Calculated properties

Mg2ScSn (space group P4/mmm) by CHGNet 0.3.0 (machine-learned potential) -> lowest zone-centre optic mode frequency (negative when imaginary) 42.21 cm⁻¹
HfZrCo (space group Ima2) by r2SCAN meta-GGA -> logarithmic volume derivative of the magnetic moment 5.27, hydrostatic bulk modulus 119 GPa
CrB-type scandium monosilicide, uniaxial ε_[010] = -3%, ε⊥ = 0 by GAM -> near-Fermi-level density of states (DOS, window half-width ≈ 0.2 eV) 0.470 states/eV per atom, mean carrier speed at the Fermi energy 4.925 10⁵ m/s, energy difference ΔE with respect to the unstrained lattice 16.17 meV per atom, σ (uniaxial, tension positive) -10.21 GPa
V2CoNi6 (space group Fmmm) by r²SCAN + SOC -> MAE density 0.12 MJ/m³, magnetic anisotropy energy (MAE) 0.024 meV per magnetic atom